Calculated properties

DFT (r2SCAN) predicts that lithium calcium aluminum hydride (LiCaAlH6) in P-31c, no. 163 has an average Li Bader charge of 0.87 e, an average Ca Bader charge of 1.57 e, an average Al Bader charge of 2.37 e and an average H Bader charge of -0.80 e.